Compound & Space group & System & Functional & Calculated band gap [eV] & measured \\
\hline
C7H19CoN12 & P-1 & - & HSE & 3.57 & - \\
chalcopyrite AlAs2Ga & - & - & HSE & 2.08 & - \\
K2OP2Sc2 & I4/mmm & - & r²SCAN & 0.11 & - \\
AgGaTe2 & I-42d & - & CAM-B3LYP & 3.45 & band gap = 1.32 eV (chalcopyrite, direct) \\
C6H6Au2N4Sn & C2/c & - & HSE & 2.78 & - \\
As4Ba2In2Sr & C2/m & biaxial ε_∥ = +2.4%, (001) plane & r²SCAN & 0.26 & - \\
cubic indium nitride & - & +2.4% uniaxial strain parallel to [111] & PBEsol0 & 0.92 & unstrained InN (zincblende, F-43m): band gap = 0.61 eV (direct) \\
C7H10B2O5 & P-1 & - & HSE & 4.61 & - \\